Within MACE-MPA-0 (machine-learned potential), TaVSn (space group Imma) is found to have an E_form of 0.09 eV/atom.